orthorhombic BaAu2P4 (space group Fddd), at 600 K
functional: DFT (r2SCAN)
median speed of heat-carrying phonons along the highest-κ direction: 1.7 km/s
median relaxation time of heat-carrying phonons along the highest-κ direction: 2.1 ps